| compound | space group | theory | result |
|---|---|---|---|
| monoclinic RbLu(SO4)2 | P2/c | r2SCAN | max. phonon frequency 1300 cm-1; frequency of the highest longitudinal optical (LO) mode at the Γ point 1300 cm-1; first moment of the normalized phonon density of states 473 cm-1; Debye temp. (from avg. phonon frequency) 908 K; max. phononic bandgap width 285 cm-1; zero-point vibrational energy (ZPVE) 88.1 meV per atom |
| monoclinic Na2Ba2B10O17(OH)2 | C2 | r2SCAN | max. phonon frequency 3340 cm-1; frequency of the highest longitudinal optical (LO) mode at the Γ point 3340 cm-1; first moment of the normalized phonon density of states 668 cm-1; Debye temp. (from avg. phonon frequency) 1282 K; max. phononic bandgap width 1839 cm-1; zero-point vibrational energy (ZPVE) 124.3 meV per atom |
| tetragonal CdZn4O5 | I-4m2 | r2SCAN | max. phonon frequency 547 cm-1; first moment of the normalized phonon density of states 303 cm-1; Debye temp. (from avg. phonon frequency) 582 K; max. phononic bandgap width 92 cm-1; zero-point vibrational energy (ZPVE) 56.4 meV per atom; c_v at 298 K 0.446 J g⁻¹ K⁻¹ |
| double perovskite NaLa2RuO6 | - | r2SCAN | max. phonon frequency 678 cm-1; first moment of the normalized phonon density of states 311 cm-1; Debye temp. (from avg. phonon frequency) 597 K; max. phononic bandgap width 24 cm-1; zero-point vibrational energy (ZPVE) 57.9 meV per atom; c_v at 298 K 0.405 J g⁻¹ K⁻¹ |
| monoclinic AlRuO4 | P21/c | r2SCAN | max. phonon frequency 799 cm-1; first moment of the normalized phonon density of states 438 cm-1; Debye temp. (from avg. phonon frequency) 841 K; max. phononic bandgap width 0 cm-1; zero-point vibrational energy (ZPVE) 81.5 meV per atom; c_v at 298 K 0.538 J g⁻¹ K⁻¹ |
| tetragonal CaZnGe2N4 | I-4 | r2SCAN | max. phonon frequency 803 cm-1; frequency of the highest longitudinal optical (LO) mode at the Γ point 803 cm-1; first moment of the normalized phonon density of states 394 cm-1; Debye temp. (from avg. phonon frequency) 755 K; max. phononic bandgap width 38 cm-1; zero-point vibrational energy (ZPVE) 73.2 meV per atom |
| cubic TmAl3 | Pm-3m | r2SCAN | max. phonon frequency 302 cm-1; first moment of the normalized phonon density of states 210 cm-1; Debye temp. (from avg. phonon frequency) 403 K; max. phononic bandgap width 23 cm-1; zero-point vibrational energy (ZPVE) 39.1 meV per atom; c_v at 298 K 0.364 J g⁻¹ K⁻¹ |
| monoclinic Na3BS3 (sodium orthothioborate) | C2/c | r2SCAN | max. phonon frequency 842 cm-1; frequency of the highest longitudinal optical (LO) mode at the Γ point 842 cm-1; first moment of the normalized phonon density of states 247 cm-1; Debye temp. (from avg. phonon frequency) 473 K; max. phononic bandgap width 284 cm-1; zero-point vibrational energy (ZPVE) 45.9 meV per atom |
| beta-silver metavanadate | Cm | r2SCAN | max. phonon frequency 919 cm-1; frequency of the highest longitudinal optical (LO) mode at the Γ point 919 cm-1; first moment of the normalized phonon density of states 341 cm-1; Debye temp. (from avg. phonon frequency) 654 K; max. phononic bandgap width 0 cm-1; zero-point vibrational energy (ZPVE) 63.4 meV per atom |
| monoclinic BaSi(PO4)2 | C2/m | r2SCAN | max. phonon frequency 1264 cm-1; frequency of the highest longitudinal optical (LO) mode at the Γ point 1264 cm-1; first moment of the normalized phonon density of states 527 cm-1; Debye temp. (from avg. phonon frequency) 1011 K; max. phononic bandgap width 185 cm-1; zero-point vibrational energy (ZPVE) 98.1 meV per atom |
| triclinic NiTa2Te2O10 | P-1 | r2SCAN+U | max. phonon frequency 877 cm-1; frequency of the highest longitudinal optical (LO) mode at the Γ point 877 cm-1; first moment of the normalized phonon density of states 362 cm-1; Debye temp. (from avg. phonon frequency) 694 K; max. phononic bandgap width 13 cm-1; zero-point vibrational energy (ZPVE) 67.3 meV per atom |
| orthorhombic KGa(SeO3)2 | Pnma | r2SCAN | max. phonon frequency 856 cm-1; frequency of the highest longitudinal optical (LO) mode at the Γ point 856 cm-1; first moment of the normalized phonon density of states 350 cm-1; Debye temp. (from avg. phonon frequency) 672 K; max. phononic bandgap width 98 cm-1; zero-point vibrational energy (ZPVE) 65.2 meV per atom |